Calculated properties

Calculations on the (100) surface of TiGeO4 [Cmmm] (ending in O over TiGeO2) with DFT (r2SCAN) yield an out-of-plane displacement of outer oxygen atoms (positive away from the slab centre) of -0.01 Å. Calculations on a (100)-oriented surface of LaAu [#62] (outermost layer La, subsurface Au) with DFT (r2SCAN) yield an out-of-plane displacement of outer lanthanum atoms (positive away from the slab centre) of -0.22 Å. Calculations on a (001)-oriented surface of TaNb₅C₄ [#12] (outermost layer half a layer of Nb, subsurface Nb and C) with DFT (r2SCAN) yield an out-of-plane displacement of outer niobium atoms (positive away from the slab centre) of -0.22 Å. Calculations on a (010)-oriented surface of Ba₂Cu(OH)₆ [#14] (outermost layer H, subsurface half a layer of O₄H₂ and BaH) with DFT (r2SCAN) yield an out-of-plane displacement of outer hydrogen atoms (positive away from the slab centre) of -0.20 Å. With DFT (r2SCAN), we obtain for the (010) surface of ScVPt2Sn2 [Pmn21] (ending in VPtSn over Pt) an out-of-plane displacement of outer tin atoms (positive away from the slab centre) of 0.14 Å, an out-of-plane displacement of outer vanadium atoms (positive away from the slab centre) of -0.19 Å and an out-of-plane displacement of outer platinum atoms (positive away from the slab centre) of -0.14 Å. Calculations on a (100)-oriented surface of VCoP [#62] (outermost layer V, subsurface Co) with DFT (r2SCAN) yield an out-of-plane displacement of outer vanadium atoms (positive away from the slab centre) of -0.16 Å. Calculations on the (100) surface of CsSb2F7 [C2/c] (ending in half a plane of F over SbF) with DFT (r2SCAN) yield an out-of-plane displacement of outer fluorine atoms (positive away from the slab centre) of -0.33 Å. Calculations on a (111)-oriented surface of L12 YIn₃ (outermost layer YIn₃, subsurface YIn₃) with DFT (r2SCAN) yield an out-of-plane displacement of outer yttrium atoms (positive away from the slab centre) of -0.12 Å and an out-of-plane displacement of outer indium atoms (positive away from the slab centre) of 0.21 Å.